First-principles data

crystal & space group & case & functional & result & measured \\
\hline
TiWN$_{2}$ (titanium tungsten nitride) & Pmm2 & - & PBEsol+DMFT & electronic heat capacity coefficient γ 0.252 mJ/(mol K²) & - \\
HfTi3Ni2 & Cmcm & - & r2SCAN & energy above hull 35 meV/atom; cohesive energy 5.22 eV/atom; states at Fermi level 0.88 per eV per atom; unenhanced Sommerfeld coefficient 12.42 mJ/(mol K²); density 7.84 g/cm³; formation energy with spin-orbit coupling -0.274 eV/atom & - \\
Ti-Nb-Co compound Ti$_{4}$NbCo$_{3}$ & Pmmm & - & r2SCAN & energy above hull 84 meV/atom; cohesive energy 5.14 eV/atom; states at Fermi level 0.76 per eV per atom; unenhanced Sommerfeld coefficient 14.40 mJ/(mol K²); density 6.72 g/cm³ & - \\
Hf-Ta-Ga compound HfTaGa$_{6}$ & P4/mmm & - & r2SCAN & energy above hull 0.0 meV/atom; cohesive energy 4.23 eV/atom; states at Fermi level 0.15 per eV per atom; unenhanced Sommerfeld coefficient 2.88 mJ/(mol K²); density 10.01 g/cm³; formation energy with spin-orbit coupling -0.313 eV/atom & - \\
ScNi$_{2}$P$_{2}$ (scandium nickel phosphide) & P-3m1 & - & PBEsol+DMFT & electronic heat capacity coefficient γ 12.895 mJ/(mol K²) & - \\
Cr-Rh compound Cr$_{5}$Rh & P4/mmm & - & PBEsol+DMFT & electronic heat capacity coefficient γ 25.380 mJ/(mol K²) & - \\
Ti$_{2}$GaGe (titanium gallium germanide) & P6$_{3}$/mmc & - & PBEsol+DMFT & electronic heat capacity coefficient γ 6.516 mJ/(mol K²) & - \\
GdNi$_{2}$GeSi & I4mm & - & r2SCAN & energy above hull 0.0 meV/atom; cohesive energy 5.14 eV/atom; states at Fermi level 0.66 per eV per atom; unenhanced Sommerfeld coefficient 7.75 mJ/(mol K²); density 8.02 g/cm³ & - \\
BaSrNiSbO$_{6}$ & F-43m & - & PBEsol+DMFT & electronic heat capacity coefficient γ 10.55 mJ/(mol K²) & - \\
rock-salt LiBr & Fm-3m & - & r2SCAN & vibrational entropy (50 K) 9.4 J/(mol K); vibrational entropy (100 K) 27.6 J/(mol K); vibrational entropy (200 K) 55.4 J/(mol K); vibrational entropy (298 K) 73.8 J/(mol K); vibrational entropy (600 K) 107.8 J/(mol K); vibrational entropy (1000 K) 133.0 J/(mol K) & standard entropy 74.27 J/(mol K) (298.15 K) \\
Sc-Rh-Ag compound Sc$_{6}$RhAg & I4/mmm & - & r2SCAN & energy above hull 82 meV/atom; cohesive energy 4.34 eV/atom; states at Fermi level 0.59 per eV per atom; unenhanced Sommerfeld coefficient 11.12 mJ/(mol K²); density 4.60 g/cm³ & - \\
Y$_{2}$Zr$_{4}$Al$_{3}$C$_{3}$ (yttrium zirconium aluminum carbide) & C2/c & - & r2SCAN & energy above hull 47 meV/atom; cohesive energy 6.11 eV/atom; states at Fermi level 0.36 per eV per atom; unenhanced Sommerfeld coefficient 10.1 mJ/(mol K²); density 5.01 g/cm³ & - \\
Mo-W compound Mo$_{3}$W$_{5}$ & Im-3m & - & PBEsol+DMFT & electronic heat capacity coefficient γ 10.120 mJ/(mol K²) & - \\
CaRhGaGe$_{2}$ (calcium rhodium gallium germanide) & I-4m2 & - & r2SCAN & energy above hull 101 meV/atom; cohesive energy 4.17 eV/atom; states at Fermi level 0.31 per eV per atom; unenhanced Sommerfeld coefficient 3.70 mJ/(mol K²); density 6.52 g/cm³ & - \\
Mg$_{2}$MnRuAs$_{2}$ (magnesium manganese ruthenium arsenide) & Ibam & - & r2SCAN & energy above hull 109 meV/atom; cohesive energy 3.59 eV/atom; states at Fermi level 0.31 per eV per atom; unenhanced Sommerfeld coefficient 4.38 mJ/(mol K²); density 5.78 g/cm³ & - \\
Mg-Y-Rh compound MgY$_{2}$Rh$_{2}$ & Immm & at 3 GPa & PBEsol+DMFT & electronic heat capacity coefficient γ 6.930 mJ/(mol K²) & - \\
PdPt$_{2}$Se$_{6}$ (palladium platinum selenide) & P-31m & - & r²SCAN+rVV10 & energy above hull 1 meV/atom; cohesive energy 4.06 eV/atom; states at Fermi level 0.25 per eV per atom; unenhanced Sommerfeld coefficient 5.31 mJ/(mol K²); density 8.77 g/cm³; formation energy with spin-orbit coupling -0.396 eV/atom & - \\
Sc-Fe-Cu compound Sc$_{8}$FeCu$_{2}$ & C2/m & - & r2SCAN & energy above hull 26 meV/atom; cohesive energy 4.17 eV/atom; states at Fermi level 0.39 per eV per atom; unenhanced Sommerfeld coefficient 10.1 mJ/(mol K²); density 4.10 g/cm³ & - \\
Co5Ge3 & Cmmm & - & PBEsol+DMFT & electronic heat capacity coefficient γ 27.040 mJ/(mol K²) & - \\
MgGaF5 & C2221 & - & r2SCAN & vibrational entropy (50 K) 6.3 J/(mol K); vibrational entropy (100 K) 30.1 J/(mol K); vibrational entropy (200 K) 88.9 J/(mol K); vibrational entropy (298 K) 140.0 J/(mol K); vibrational entropy (600 K) 248.5 J/(mol K); vibrational entropy (1000 K) 334.6 J/(mol K) & - \\
Sc-Pd-Pt compound Sc$_{5}$Pd$_{2}$Pt$_{5}$ & C2/m & - & r2SCAN & energy above hull 71 meV/atom; cohesive energy 5.86 eV/atom; states at Fermi level 0.48 per eV per atom; unenhanced Sommerfeld coefficient 13.7 mJ/(mol K²); density 11.28 g/cm³; formation energy with spin-orbit coupling -1.105 eV/atom & - \\
Ga2GeTe & I-42d & - & r²SCAN+rVV10 & vibrational entropy (50 K) 21.2 J/(mol K); vibrational entropy (100 K) 56.8 J/(mol K); vibrational entropy (200 K) 111.6 J/(mol K); vibrational entropy (298 K) 148.4 J/(mol K); vibrational entropy (600 K) 216.0 J/(mol K); vibrational entropy (1000 K) 266.4 J/(mol K) & - \\
Ru-Ni-Co compound RuNi$_{3}$Co$_{2}$ & P3m1 & - & PBEsol+DMFT & electronic heat capacity coefficient γ 66.06 mJ/(mol K²) & - \\
Sc-Hf-Fe-Bi compound Sc$_{3}$Hf$_{3}$FeBi$_{2}$ & P-62m & - & r2SCAN & energy above hull 66 meV/atom; cohesive energy 4.88 eV/atom; states at Fermi level 0.37 per eV per atom; unenhanced Sommerfeld coefficient 7.92 mJ/(mol K²); density 9.29 g/cm³; formation energy with spin-orbit coupling -0.370 eV/atom & - \\
CuPtAsO6 & P-31c & - & r2SCAN & energy above hull 68 meV/atom; cohesive energy 4.10 eV/atom; states at Fermi level 0.33 per eV per atom; unenhanced Sommerfeld coefficient 6.93 mJ/(mol K²); density 7.82 g/cm³; formation energy with spin-orbit coupling -0.831 eV/atom & - \\
Ta-Fe-Co compound Ta$_{2}$Fe$_{3}$Co & P6$_{3}$/mmc & - & r2SCAN & energy above hull 44 meV/atom; cohesive energy 5.87 eV/atom; states at Fermi level 1.00 per eV per atom; unenhanced Sommerfeld coefficient 14.16 mJ/(mol K²); density 12.2 g/cm³; formation energy with spin-orbit coupling -0.099 eV/atom & - \\
CaCoNiGe$_{2}$ (calcium cobalt nickel germanide) & I-4m2 & -3% biaxial strain in the (001) plane, other dimensions held & PBEsol+DMFT & electronic heat capacity coefficient γ 11.525 mJ/(mol K²) & - \\
CoGe$_{2}$ (cobalt germanide) & Fm-3m & - & r2SCAN & mean linear thermal expansion coefficient at 300 K 12.86 10⁻⁶/K; mean Grüneisen parameter at 300 K 1.976; heat capacity at constant pressure at 300 K 72.84 J/(mol K); entropy at 298.15 K 96.24 J/(mol K) & - \\
Mn5Rh6Sn & Immm & - & r2SCAN & energy above hull 4 meV/atom; cohesive energy 4.83 eV/atom; states at Fermi level 0.43 per eV per atom; unenhanced Sommerfeld coefficient 12.1 mJ/(mol K²); density 9.67 g/cm³; formation energy with spin-orbit coupling -0.485 eV/atom & - \\
Tl$_{2}$HgCd$_{3}$Te$_{5}$ (thallium mercury cadmium telluride) & Cm & - & r²SCAN+rVV10, quasi-harmonic to first order, at constant pressure, with the electrons' part, if any & heat capacity at constant pressure at 300 K by r2SCAN 272 J/(mol K) & - \\
Ba2Pt6InAs & R-3m & - & r2SCAN & energy above hull 73 meV/atom; cohesive energy 5.06 eV/atom; states at Fermi level 0.48 per eV per atom; unenhanced Sommerfeld coefficient 11.4 mJ/(mol K²); density 11.76 g/cm³; formation energy with spin-orbit coupling -0.677 eV/atom & - \\
Ti$_{3}$Co$_{4}$As$_{4}$ (titanium cobalt arsenide) & Pm & - & r2SCAN & energy above hull 134 meV/atom; cohesive energy 4.65 eV/atom; states at Fermi level 0.36 per eV per atom; unenhanced Sommerfeld coefficient 9.5 mJ/(mol K²); density 7.16 g/cm³ & - \\